Simulation summary

With r²SCAN+U, we obtain for LiYCoF6 [P42nm, tetragonal] a Co magnetic moment of 2.65 μ_B.
Calculations on Ag6CuF12 [R-3, rhombohedral] with r2SCAN yield an Ag magnetic moment of 0.28 μ_B and a Cu magnetic moment of -1.07 μ_B.
Calculations on KV2Br8 [C2/m] with r²SCAN+U+rVV10 yield a V magnetic moment of 1.47 μ_B.
With r²SCAN+U, we obtain for Sr4Fe3InO12 [Im-3m, cubic] a Fe magnetic moment of 3.25 μ_B.